DFT results

r²SCAN gives Gd3Pd5 (space group Cmcm) a unit cell volume (32 atoms) of 641.9 Å³. r²SCAN+rVV10 predicts that La$_2$TeI$_2$ (space group R$\bar{3}$m) has a volume of the conventional unit cell (hexagonal axes, Z = 3) of 578.5 Å³. PET-MAD-S 1.6 (machine-learned potential) gives Ga$_3$Rh (space group P4$_2$/mnm) a volume of the unit cell (Z = 4) of 278.9 Å³ and a volume per atom of 17.43 Å³. DFT-LDA gives ZrPtSi2 (space group Pmma) a conventional cell volume (8 atoms) of 127.1 Å³. HSE gives MgAg$_2$GeS$_2$Te$_2$ (space group Fmm2) a volume of the unit cell (32 atoms) of 863.0 Å³ and a volume per atom of 26.97 Å³. r²SCAN gives RuMo (space group Pm$\bar{3}$m) (remark: doubtful) a unit cell volume (2 atoms) of 29.92 Å³. MACE-MPA-0 (machine-learned potential) predicts that zinc blende GeC (space group F$\bar{4}$3m) has a unit-cell volume (Z = 4) of 98.88 Å³. r²SCAN gives BeLaC$_5$ (space group Amm2) a unit-cell volume (14 atoms) of 162.0 Å³. TPSS gives SnAg (space group Pm$\bar{3}$m) a unit-cell volume (Z = 1) of 43.59 Å³ and a volume per atom of 21.79 Å³. GGA-PBEsol gives SnScTe (space group P4/nmm) a unit cell volume of 145.2 Å³, a number of atoms in the cell of 6 and a volume per atom of 24.20 Å³. GGA-PBEsol predicts that Mg$_2$SeTe (space group I$\bar{4}$2d) has a conventional cell volume of 472.6 Å³, a number of formula units Z of 4 and a volume per atom of 29.54 Å³. r²SCAN+rVV10 predicts that Se$_9$S (space group P3$_1$21) has a volume of the unit cell of 798.6 Å³ and a number of formula units Z of 3. HSE gives W$_8$TiTa (space group P$\bar{1}$) a volume of the conventional unit cell (10 atoms) of 159.5 Å³. GGA-PBEsol predicts that PbThK$_2$SeS$_3$ (space group Pm) has a cell volume of 228.5 Å³, a number of formula units Z of 1 and a volume per atom of 28.56 Å³. PET-OMat-S (machine-learned potential) predicts that Ga$_3$In$_3$LaLi (space group P$\bar{4}$m2) has a unit cell volume of 182.9 Å³ and a number of formula units Z of 1. r²SCAN gives AlB2-type HfB2 (space group P6/mmm) a volume of the unit cell of 29.64 Å³ and a number of formula units Z of 1. r²SCAN+D4 gives C$_2$H$_4$O$_2$Se (space group P$\bar{1}$) a cell volume (Z = 2) of 203.6 Å³. PET-MAD-S 1.6+D3(BJ) (machine-learned potential) predicts that TiBr$_4$ (space group P2/c) has a volume of the unit cell of 295.5 Å³, a number of formula units Z of 2 and a volume per atom of 29.55 Å³. r²SCAN+rVV10 predicts that Tl(IO3)(SeO4) (space group P-1) has a volume of the unit cell (20 atoms) of 293.4 Å³ and a volume per atom of 14.67 Å³. GGA-PBEsol predicts that WMoRh2 (space group P4/mmm) has a conventional cell volume of 57.45 Å³, a number of atoms in the cell of 4 and a volume per atom of 14.36 Å³. GAM predicts that Na2UF6 (space group P321) has a volume of the unit cell of 121.0 Å³ and a number of formula units Z of 1. r²SCAN+SOC predicts that TaNb$_4$C$_5$ (space group I4/m) has a unit cell volume of 224.5 Å³, a number of formula units Z of 2 and a volume per atom of 11.22 Å³. r²SCAN predicts that TcTi$_4$Si$_3$ (space group I4/mcm) has a conventional cell volume (32 atoms) of 470.7 Å³. r²SCAN+SOC gives InAu (space group P6$_3$/mmc) a unit cell volume (4 atoms) of 88.55 Å³. HSE gives Zn$_2$ZrY (space group P4/mmm) a cell volume V (Z = 1) of 82.30 Å³. r²SCAN+D4 predicts that In$_2$ZnTe$_4$ (space group R3m) has a unit cell volume (hexagonal axes, 21 atoms) of 691.2 Å³. r²SCAN gives CuPt-type GaAs$_{0.5}$Sb$_{0.5}$ a volume of the conventional unit cell (hexagonal axes, 12 atoms) of 309.6 Å³. optB88-vdW predicts that SnTaS$_4$ (space group P$\bar{6}$m2) has a volume of the conventional unit cell of 128.0 Å³, a number of formula units Z of 1 and a volume per atom of 21.33 Å³. MACE-MPA-0 (machine-learned potential) gives In$_2$Zr (space group Fddd) a unit cell volume of 560.4 Å³, a number of atoms in the cell of 24 and a volume per atom of 23.35 Å³. r²SCAN+U gives Ga$_3$CoO$_6$ (space group P$\bar{1}$) a unit cell volume (20 atoms) of 211.0 Å³. GGA-PBEsol gives SnGe (space group Pmma) a unit-cell volume of 114.5 Å³, a number of atoms in the cell of 4 and a volume per atom of 28.62 Å³. optB88-vdW gives rock salt SrO (space group Fm$\bar{3}$m) a unit cell volume of 137.6 Å³, a number of formula units Z of 4 and a volume per atom of 17.20 Å³.